Simulation summary

Bi2O2ClI (P4mm, No. 99) by mBEEF => unit-cell volume 141.1 Å³, number of formula units Z 1
NaTaN2 (R-3m, No. 166) by DFT-PBEsol => unit-cell volume (hexagonal axes, 12 atoms) 141.8 Å³
Y2PdAg (Fm-3m) by TPSS => unit-cell volume 358.8 Å³, number of formula units Z 4, volume per atom 22.43 Å³
TaSnPt2S8 (P2/m) by vdW-DF-C09 => unit-cell volume 234.6 Å³, number of formula units Z 1